Computed values

InGaN2 (space group #160) (+1% strain applied along the [0001] axis) was studied in PET-OMAD-S (machine-learned potential), where its atomic volume equals 13.5 Å^3/atom. spinel Si3N4 ((001) in-plane biaxial strain of -0.75%) was studied in DFT-PBEsol (remark: doubtful), where its mh* (harmonic average over directions) equals 0.767 m0.